Formula, Symmetry, Method, Result
MgCd2S3, Imm2, DFT-r2SCAN, bulk modulus B 60 GPa
BaAl4O7, "Pmn2_1, No. 31", DFT-r2SCAN, highest LO frequency of the IR-active modes 979 cm⁻¹
Sr3RhTi2O9, P4/mmm, DFT-r2SCAN, Sr 4d PDOS at E_F (states/eV/Sr atom) 0.019; Rh 4d PDOS at E_F (states/eV/Rh atom) 1.10; Ti 3d PDOS at E_F (states/eV/Ti atom) 0.003; O 2p PDOS at E_F (states/eV/O atom) 0.092
orthorhombic yttrium tungstate, "Pbcn, No. 60", DFT-r2SCAN, phonon frequency ω of the mode with the highest Raman intensity 1019 cm⁻¹; area percentage of the strongest Raman peak 26; Raman efficiency dS/dΩ of the most intense line 110 ×10⁻⁹ per cm per sr; total Raman scattering efficiency 400 ×10⁻⁹ per cm per sr; average ion-clamped dielectric constant 2.65